r2SCAN predicts that ordered CuTe$_{0.5}$S$_{0.5}$ in P-4m2, no. 115 has a real part of the dielectric function at 633 nm of -6.4 and an Im(ε) at 633 nm of 1.9. r2SCAN predicts that VRh$_{4}$Zn$_{2}$Ga in P4/mmm, no. 123 (remark: metallic, and in good metals electrons carry most of the heat) has a ratio of bulk modulus to shear modulus of 2.67, a speed of longitudinal sound waves of 5.65 km/s, a shear-wave speed c$_{s}$ of 2.82 km/s, a mean sound velocity v$_{m}$ of 3.17 km/s, a T$_{Debye}$ of 398 K and a κ$_{min}$ of 1.1 W/m·K. DD-RSH-CAM gives an oxygen vacancy (V$_{O}$) in magnesium aluminate in Cmcm, no. 63 (Wyckoff site 8f, x = 0, y = 0.27, z = 0.61) (remark: further charges may be stable) a transition level ε(+2/+1) measured from the VBM of 4.87 eV, a transition level ε(+2/+1) measured down from the CBM of 4.23 eV, a transition level ε(+1/0) measured from the VBM of 5.27 eV and a transition level ε(+1/0) measured down from the CBM of 3.82 eV. r2SCAN+U predicts that PuHfO3 in Pnma has an energy above the convex hull of 105 meV atom⁻¹ and a mass density of 11.5 g/cm3. r2SCAN gives Ba3Pt2Ag4 in C2/m a density of states at the Fermi level with spin-orbit coupling of 0.33 per eV per atom. r2SCAN+rVV10 with HSE06 band edges gives cubic Si (111) covered by trigonal MgBr$_{2}$ (0001) a band offset VBM(MgBr$_{2}$) − VBM(Si) of -2.85 eV. r2SCAN gives Mg14GaBi in P-6m2 an ε$_{2}$^inter(0.5 eV) of 169, an ε$_{2}$^inter(0.75 eV) of 104, an ε$_{2}$^inter(1 eV) of 73, an ε$_{2}$^inter(1.25 eV) of 51, an ε$_{2}$^inter(1.5 eV) of 42 and an ε$_{2}$^inter(2 eV) of 18. r2SCAN+SOC predicts that the (111) facet of Ti$_{3}$Ga in Pm-3m, no. 221 (13.7 Å slab) has a DOS within ~0.2 eV of E$_{F}$ of 1.198 states/eV per atom. r2SCAN predicts that the 193Ir Mössbauer spectrum of Ca2Rh3IrP4 in P-4m2 has an Ir Mössbauer isomer shift with respect to iridium metal of -0.68 mm/s. r2SCAN+rVV10 shifted to the HSE06 gap predicts that Cu$_{3}$(TeO$_{3}$)$_{2}$F$_{2}$ in C2/m, no. 12 has a direct absorption onset at α = 1 μm⁻¹ of 3.21 eV, a calculated excess of the optical onset over the energy gap of 0.07 eV, a direct absorption onset at α = 10 μm⁻¹ of 3.33 eV, an absorption coefficient at 589 nm from direct transitions of 0.00 per μm and an ideal solar conversion efficiency of a 0.5 micron thick PV cell without phonon-assisted absorption of 2.6 %. r2SCAN predicts that Na$_{5}$BiO$_{5}$ in C2/m, no. 12 has an energy above the convex hull of 0.0 meV atom⁻¹, an E$_{coh}$ of 3.50 eV per atom, a mass density of 4.44 g/cm3 and a ΔE$_{f}$ with SOC of -1.467 eV per atom. r2SCAN+rVV10 gives Bi2Sn3Se6 in R-3m a formation energy of -0.44 eV per atom. DD-RSH-CAM predicts that tin on the indium site (Sn$_{In}$) in Zn$_{3}$In$_{2}$Se$_{6}$ in R3, no. 146 (Wyckoff position 3a (0, 0, 0.5)) (remark: further charges may be stable) has a transition level ε(+1/0) measured from the VBM of 1.99 eV, a transition level ε(+1/0) measured down from the CBM of 0.32 eV, a transition level ε(0/−1) measured from the VBM of 2.13 eV and a transition level ε(0/−1) measured down from the CBM of 0.17 eV. r2SCAN gives SrRuIrO$_{6}$ in P312, no. 149 (for T = 300 K) a median group velocity v$_{g}$ of the heat carriers in the most thermally resistive direction of 1.6 km/s and a median lifetime of heat-carrying phonons along the direction of lowest thermal conductivity of 16 ps. r2SCAN predicts that MoPt2-type VPt2 in Immm has a transport spin polarization (negative if minority spins dominate) of 0.00 %, a ħω_p (minimum over directions) of 3.11 eV, a plasma frequency maximized over polarization directions of 5.49 eV, a resistivity × mean free path (ρλ) of 14.2 10⁻¹⁶ Ω m², a (ρλ)_min (best transport axis) of 9.9 10⁻¹⁶ Ω m² and a ρ$_{0λ}$ along the worst transport axis of 22.1 10⁻¹⁶ Ω m². HSE06@PBE gives a two-dimensional crystal of WSTe (double layer, interlayer rotation 180°, S at the W top site) a calculated bandgap energy of 0.57 eV. r2SCAN gives NaI$_{3}$O$_{8}$ in P-4, no. 81 an elastic constant C$_{11}$ of 37.3 GPa, an elastic constant C$_{12}$ of 9.3 GPa, an elastic constant C$_{13}$ of 9.8 GPa, an elastic constant C$_{33}$ of 35.5 GPa, an elastic constant C$_{44}$ of 8.1 GPa and an elastic constant C$_{66}$ of 17.4 GPa. r2SCAN with HSE06 band edges gives a calcium antisite on the strontium site (Ca$_{Sr}$) in ordered Sr$_{0.5}$Ca$_{0.5}$CO$_{3}$ in Pmc2$_{1}$, no. 26 (at the allowed chemical potentials that minimize its formation energy) (remark: further charges may be stable) an E$_{f}$(q = 0, E$_{F}$ = E$_{VBM}$) of 0.15 eV. HSE06 with spin–orbit coupling gives ordered InSe$_{0.5}$S$_{0.5}$ in P3m1, no. 156 an intrinsic Seebeck coefficient at 600 K with DOS scattering of -858 μV K⁻¹ and an intrinsic Seebeck coefficient at 900 K with DOS scattering of -575 μV K⁻¹. HSE06 with spin–orbit coupling gives hole carriers in La$_{3}$Ga$_{5}$ZrO$_{14}$ in P321, no. 150 a Seebeck coefficient at room temperature and a carrier concentration of 1e+18 cm⁻³ of 724 μV K⁻¹, a Seebeck coefficient at room temperature and a carrier concentration of 1e+19 cm⁻³ of 526 μV K⁻¹, a Seebeck coefficient at room temperature and a carrier concentration of 1e+20 cm⁻³ of 332 μV K⁻¹ and a Seebeck coefficient at room temperature and a carrier concentration of 1e+21 cm⁻³ of 151 μV K⁻¹. r2SCAN gives Ti$_{6}$CS$_{2}$ in C2/m, no. 12 an EFG tensor eigenvalue V$_{zz}$ for C of -0.34 ×10²¹ V/m², a η$_{Q}$(C) of 0.49, an EFG tensor eigenvalue V$_{zz}$ for S of -2.83 ×10²¹ V/m², a η$_{Q}$(S) of 0.26, a S quadrupolar coupling magnitude of 4.74 MHz and a highest nuclear quadrupole resonance frequency of sulfur of 2.40 MHz. r2SCAN predicts that TiSn3O8 in Immm has a lattice dilation term of the bandgap temperature coefficient at room temperature of -0.05 meV/K, a zero-point lattice expansion (ZPLE) contribution to the band gap ZPR of -30 meV and a band gap shift at room temperature due to zero-point and thermal lattice expansion of -36 meV. r2SCAN+rVV10 predicts that C$_{12}$H$_{32}$Au$_{2}$Cl$_{8}$N$_{2}$O$_{6}$ in P-1, no. 2 has a ⟨q$_{Bader}$⟩(N) of -1.11 e, a ⟨q$_{Bader}$⟩(H) of 0.18 e, a ⟨q$_{Bader}$⟩(Au) of 0.85 e, a ⟨q$_{Bader}$⟩(C) of 0.43 e, a ⟨q$_{Bader}$⟩(O) of -1.16 e and a ⟨q$_{Bader}$⟩(Cl) of -0.42 e. r2SCAN+rVV10 gives CsBaSb in P6$_{3}$/mmc, no. 194 a hole effective mass m$_{h}$* in the (001) plane of 0.33 m_e and a hole effective mass along the c axis of 0.12 m_e. r2SCAN+rVV10 gives Ga$_{2}$Te$_{2}$Se in Cc, no. 9 an energy separation ΔE to the next valence band of 0.38 eV. r2SCAN+U predicts that ZnCrSF$_{5}$ in P1, no. 1 has an electron DOS mass m$_{de}$ of 8.4 m_e, an effective density of states in the conduction band at room temperature of 6.2e+20 per cm³, a separation between the lowest conduction band and the next one of the same spin of 1.30 eV, an energy separation to the opposite-spin conduction band minimum of 0.02 eV, a hole eff. mass of 16 m_e and a valence-band density-of-states effective mass of 10 m_e. HSE06 gives RbTi$_{2}$Cl$_{6}$ in C2/m, no. 12 a calculated minimum vertical gap between the valence and conduction bands of 0.99 eV. r2SCAN predicts that La3Pd2Ge3 in Cmcm has a cell volume per atom of 24.1 Å3/atom. r2SCAN predicts that Y3Rh3Ga8 in Immm has a formation energy of -0.78 eV per atom. r2SCAN with HSE06 band edges gives an arsenic vacancy (V$_{As}$) in CuPt-ordered GaAs$_{0.5}$P$_{0.5}$ in R3m, no. 160 (at the allowed chemical potentials that minimize its formation energy) (remark: further charges may be stable) an E$_{f}$(q = +3, E$_{F}$ = E$_{VBM}$) of 2.26 eV, an E$_{f}$(q = +2, E$_{F}$ = E$_{VBM}$) of 2.31 eV, an E$_{f}$(q = +1, E$_{F}$ = E$_{VBM}$) of 2.00 eV, an E$_{f}$(q = 0, E$_{F}$ = E$_{VBM}$) of 2.65 eV, an E$_{f}$(q = -1, E$_{F}$ = E$_{VBM}$) of 3.43 eV and an E$_{f}$(q = -2, E$_{F}$ = E$_{VBM}$) of 4.76 eV. PBEsol gives a neutral tellurium antisite on the tin site (Te$_{Sn}$) (next to 3 S and 3 Se) in ordered SnS$_{0.75}$SeTe$_{0.25}$ in R3m, no. 160 (24-atom supercell, referenced to the pure elements) a defect formation enthalpy ΔH$_{f}$ of 1.22 eV. r2SCAN+rVV10 gives the β-YSF (0001)/hexagonal MoTe$_{2}$ (0001) interface a separation work of 0.26 J/m^2, a shortest distance across the interface of 3.25 Å and an interface dipole potential of 0.71 eV.